DFT results

crystal	space group	system	theory	mean distance to the nearest neighbour [Å]	distance between the film's outermost nuclei [Å]	shortest distance between two atoms [Å]
Cu3 Ir1	P4/nmm	(100)-oriented surface, t_film = 4.0 Å	r2SCAN meta-GGA	2.463	2.565	2.442